First-principles data

Task: estimate the r2SCAN result for Ca2RuRhGe2 (P-4m2).
Answer: real part of the relative permittivity at 633 nm 2.3 and imaginary part of the dielectric function at 633 nm 17

Task: estimate the r2SCAN result for SrMg3Ag2 (C2/m).
Answer: real part of the relative permittivity at 633 nm -16 and imaginary part of the dielectric function at 633 nm 6.9

Task: estimate the r2SCAN result for cubic Li₂YTl intermetallic (Fm3̄m, cubic).
Answer: real part of the relative permittivity at 633 nm 8.4 and imaginary part of the dielectric function at 633 nm 16

Task: estimate the r2SCAN result for LaGaAl2 (Cmcm).
Answer: real part of the relative permittivity at 633 nm -8.1 and imaginary part of the dielectric function at 633 nm 31

Task: estimate the r2SCAN result for ScNi2Al4 (Pnma).
Answer: real part of the relative permittivity at 633 nm 1.1 and imaginary part of the dielectric function at 633 nm 15

Task: estimate the r2SCAN result for MgAu10 (C2/m).
Answer: real part of the relative permittivity at 633 nm -13 and imaginary part of the dielectric function at 633 nm 3.6

Q: What does r2SCAN give for cubic ScHfCo₂ intermetallic (Fm3̄m, cubic)?
A: The real part of the relative permittivity at 633 nm is 9.4 and the imaginary part of the dielectric function at 633 nm is 14.

Task: estimate the r2SCAN result for TiTa3V8 (P3m1).
Answer: real part of the relative permittivity at 633 nm 2.7 and imaginary part of the dielectric function at 633 nm 38

Q: What does r2SCAN give for trigonal Y₂ScPd₃ intermetallic (P3̄m1, trigonal)?
A: The real part of the relative permittivity at 633 nm is -6.6 and the imaginary part of the dielectric function at 633 nm is 8.0.

Task: estimate the r2SCAN+rVV10 result for Sn4Sb2P (R-3m).
Answer: real part of the relative permittivity at 633 nm -29 and imaginary part of the dielectric function at 633 nm 39

Q: What does r2SCAN give for monoclinic scandium rhodium phosphide (ScRhP) (P2₁/m, monoclinic)?
A: The real part of the relative permittivity at 633 nm is 9.7 and the imaginary part of the dielectric function at 633 nm is 18.

Task: estimate the r2SCAN result for ZnIn4 (I4/mmm).
Answer: real part of the relative permittivity at 633 nm -44 and imaginary part of the dielectric function at 633 nm 13

Task: estimate the r2SCAN result for tetragonal zirconium copper silicide (Zr₃Cu₄Si₆) (I4/mmm, tetragonal).
Answer: real part of the relative permittivity at 633 nm 0.33 and imaginary part of the dielectric function at 633 nm 24

Task: estimate the r2SCAN result for tetragonal calcium niobium iridium germanide (Ca₂NbIr₄Ge₃) (P4̄m2, tetragonal).
Answer: real part of the relative permittivity at 633 nm 0.87 and imaginary part of the dielectric function at 633 nm 18

Q: What does r2SCAN give for hexagonal YSc₂Ga₆ intermetallic (P6/mmm, hexagonal)?
A: The real part of the relative permittivity at 633 nm is 7.7 and the imaginary part of the dielectric function at 633 nm is 21.

Task: estimate the r2SCAN result for monoclinic Ca₃Ni₄Al₇ intermetallic (C2/m, monoclinic).
Answer: real part of the relative permittivity at 633 nm -7.8 and imaginary part of the dielectric function at 633 nm 18

Task: estimate the r2SCAN result for trigonal Sc₃Ag₂Zn intermetallic (P3̄m1, trigonal).
Answer: real part of the relative permittivity at 633 nm -1.2 and imaginary part of the dielectric function at 633 nm 9.1

Q: What does r2SCAN give for hexagonal Nb₄InC₂O (P6̄m2, hexagonal)?
A: The real part of the relative permittivity at 633 nm is -0.09 and the imaginary part of the dielectric function at 633 nm is 18.

Q: What does r2SCAN give for Ta4Mn3Fe (Pmmm)?
A: The real part of the relative permittivity at 633 nm is 18 and the imaginary part of the dielectric function at 633 nm is 33.

Task: estimate the r2SCAN result for tetragonal TaRh₂Zn intermetallic (I4/mmm, tetragonal).
Answer: real part of the relative permittivity at 633 nm 15 and imaginary part of the dielectric function at 633 nm 22

Task: estimate the r2SCAN result for hexagonal Ba₅In₅Sn intermetallic (P6̄m2, hexagonal).
Answer: real part of the relative permittivity at 633 nm -0.90 and imaginary part of the dielectric function at 633 nm 20

Q: What does r2SCAN give for EuIn4 (C2/m)?
A: The real part of the relative permittivity at 633 nm is -4.3 and the imaginary part of the dielectric function at 633 nm is 32.

Q: What does r2SCAN give for LiN (Immm)?
A: The real part of the relative permittivity at 633 nm is -5.6 and the imaginary part of the dielectric function at 633 nm is 9.6.

Task: estimate the r2SCAN result for monoclinic calcium hafnium zirconium arsenide (Ca₃HfZr₂As₆) (C2/m, monoclinic).
Answer: real part of the relative permittivity at 633 nm 1.6 and imaginary part of the dielectric function at 633 nm 16